DFT results

With r2SCANh, we obtain for Mg₂HgAs₂ [Ibca, no. 73] an E_form of -0.46 eV/atom.